CoLi₂NaF₆ in P1 was studied in HSE06, where its sizes of the largest moments within atomic spheres (Co) equals 3.19 μB and its sizes of the largest moments within atomic spheres (F) equals 0.13 μB. Within HSE06, MnSr₃Sb₂O₉ in P3̄m1 is found to have a sizes of the largest moments within atomic spheres (Mn) of 4.13 μB. Within HSE06, UCs₂Cl₅F in Cm is found to have a sizes of the largest moments within atomic spheres (U) of 1.60 μB. Within HSE06, Sr6Ti3MoO14 in Pmm2 is found to have a sizes of the largest moments within atomic spheres (Mo) of 0.90 μB. Within HSE06, Rh₃K₂S₄ in Fmmm is found to have a sizes of the largest moments within atomic spheres (Rh) of 0.72 μB and a sizes of the largest moments within atomic spheres (S) of 0.12 μB. Within HSE06, RhPdCo₂O₆ in R3 is found to have a sizes of the largest moments within atomic spheres (Co) of 2.57 μB. CuCo2O4 in R3m was studied in HSE06, where its sizes of the largest moments within atomic spheres (Co) equals 2.45 μB, its sizes of the largest moments within atomic spheres (Cu) equals 1.06 μB and its sizes of the largest moments within atomic spheres (O) equals 0.14 μB. Within HSE06, RbCuF3 in I4/mcm is found to have a sizes of the largest moments within atomic spheres (Cu) of 0.81 μB. CuLa₄O₇ in C2/m was studied in HSE06, where its sizes of the largest moments within atomic spheres (Cu) equals 0.64 μB. Within HSE06, MnAg₃F₆ in P2₁/c is found to have a sizes of the largest moments within atomic spheres (Mn) of 3.31 μB. Within HSE06, CoInGa2O6 in C2/c is found to have a sizes of the largest moments within atomic spheres (Co) of 3.08 μB and a sizes of the largest moments within atomic spheres (O) of 0.16 μB. Within HSE06, TbCr3(BO3)4 in R32 (remark: 4f moments left out) is found to have a sizes of the largest moments within atomic spheres (Cr) of 2.46 μB. AgCs₃F₇ in P4/mbm was studied in HSE06, where its sizes of the largest moments within atomic spheres (Ag) equals 0.38 μB and its sizes of the largest moments within atomic spheres (F) equals 0.16 μB. Within HSE06, Be₂Cs₂F₇ in C2/m is found to have a sizes of the largest moments within atomic spheres (F) of 0.23 μB. Within HSE06, Bi₂O₇Se in P1 is found to have a sizes of the largest moments within atomic spheres (O) of 0.68 μB. Mn6OF11 in Cm was studied in HSE06, where its sizes of the largest moments within atomic spheres (Mn) equals 4.27 μB.